C49-titanium disilicide by DFT-PBEsol → unit-cell volume (12 atoms) 167.8 Å³
monoclinic nickel(II) metavanadate in P2_1/c by r2SCAN+U → unit-cell volume (Z = 2) 183.2 Å³
triclinic copper(II) metavanadate in P-1 by DFT-HSE06 → unit-cell volume 118.3 Å³, number of atoms in the cell 9
monoclinic C6H10BaNiO11 in Cc by r2SCAN+U+rVV10 → unit-cell volume 1175 Å³, number of atoms in the cell 116, volume per atom 10.13 Å³
orthorhombic Ca2Pt5AuAl4 in Cmmm by DFT-r2SCAN → unit-cell volume (24 atoms) 429.4 Å³
hexagonal Ir2B3 in P6_3/mmc by DFT-PBEsol → unit-cell volume 100.4 Å³, number of atoms in the cell 10
La2Ir4GaSi3 in P-4m2 by DFT (LDA) → unit-cell volume (10 atoms) 173.1 Å³, volume per atom 17.31 Å³
orthorhombic CsTmZnTe3 in Cmcm by MS2 → unit-cell volume 853.9 Å³, number of atoms in the cell 24
TaMnPd14 in P4/mmm by DFT-r2SCAN → unit-cell volume (16 atoms) 240.0 Å³, volume per atom 15.00 Å³
CO2 in Ima2 by DFT-PBEsol → unit-cell volume (24 atoms) 222.0 Å³, volume per atom 9.248 Å³
rhombohedral SnCdTe2 in R-3m by DFT-PBEsol → unit-cell volume (hexagonal axes, 12 atoms) 344.2 Å³
NiGaSn in I4mm by PET-OMat-S (machine-learned potential) → unit-cell volume 108.3 Å³, number of atoms in the cell 6
Heusler Rh2HfAl by DFT-r2SCAN → unit-cell volume 245.6 Å³, number of formula units Z 4, volume per atom 15.35 Å³
orthorhombic Ac2NCl3 in Ibam by r2SCAN+rVV10 → unit-cell volume (24 atoms) 633.4 Å³, volume per atom 26.39 Å³
hexagonal AlInO3 in P6_3/mmc by MACE-MPA-0 (machine-learned potential) → unit-cell volume (10 atoms) 122.8 Å³
orthorhombic Zn4InP5 in Pnma by r2SCAN+rVV10 → unit-cell volume (40 atoms) 786.4 Å³
monoclinic Fr4Mg2SeS3 in Cm by PET-MAD-S 1.6 (machine-learned potential) (remark: doubtful: it relaxed to a cell whose proportions differ from the given one's by over 8%) → unit-cell volume 721.7 Å³, number of formula units Z 2, volume per atom 36.09 Å³
tetragonal BaScGa in P4/nmm by DFT-r2SCAN → unit-cell volume 185.3 Å³, number of formula units Z 2
Na2Pd3 in C2/m by DFT-r2SCAN → unit-cell volume (10 atoms) 202.5 Å³, volume per atom 20.25 Å³
orthorhombic magnesium selenide in Cmc2_1 by DFT-r2SCAN → unit-cell volume (Z = 4) 210.4 Å³
tetragonal KAcO2 in I4_1/amd by DFT-r2SCAN → unit-cell volume 314.9 Å³, number of formula units Z 4
In2Ga2P3As in R3m by PET-OMat-S (machine-learned potential) → unit-cell volume (hexagonal axes) 585.2 Å³, number of atoms in the cell 24, volume per atom 24.38 Å³
monoclinic BaSr2Ag3O6 in C2/m by DFT-HSE06 → unit-cell volume 372.0 Å³, number of atoms in the cell 24
cubic Ba3Rh4Zn4 in I-43m by DFT-r2SCAN → unit-cell volume 489.5 Å³, number of atoms in the cell 22
CuUI6 in C2 by r2SCAN+rVV10 → unit-cell volume (16 atoms) 624.2 Å³
K2AuH5 in I4mm by PBEsol+D3 → unit-cell volume 257.6 Å³, number of atoms in the cell 16
zinc-blende GaN in F-43m by optB88-vdW → unit-cell volume (Z = 4) 95.24 Å³, volume per atom 11.91 Å³
orthorhombic Cd3MnTe4 in Pmm2 by r2SCAN+rVV10 → unit-cell volume 269.0 Å³, number of atoms in the cell 8, volume per atom 33.63 Å³
tetragonal Mo4N3 in I4/mmm by DFT-HSE06 → unit-cell volume 149.8 Å³, number of formula units Z 2, volume per atom 10.70 Å³
rhombohedral LiBaB9O15 in R-3c by HSE06+D3 → unit-cell volume (hexagonal axes) 1766 Å³, number of formula units Z 6
rhombohedral BaSrNI in R3m by DFT-PBEsol → unit-cell volume (hexagonal axes, Z = 3) 342.1 Å³, volume per atom 28.50 Å³
cubic HfTaNbIr in F-43m by DFT-HSE06 → unit-cell volume 275.0 Å³, number of formula units Z 4, volume per atom 17.19 Å³